Computed values

tetragonal Zn2Al in I4/mmm | DFT-r2SCAN | mean Bader basin volume (Zn) 15.6 Å³ | mean Bader basin volume (Al) 14.0 Å³
PtNi5 in P-6m2, on the lattice of CoNi5 | DFT-PBEsol | lowest optical phonon at the zone centre (negative if imaginary) 56.54 cm⁻¹
orthorhombic Ta5V in Cmcm | DFT-r2SCAN | resistivity times mean free path along worst axis 42.2 ×10⁻¹⁶ Ω m²
orthorhombic BaAg2Ga6 in Immm | DFT-r2SCAN | mean Bader charge (Ba) 1.25 e | mean Bader charge (Ag) -0.15 e | mean Bader charge (Ga) -0.16 e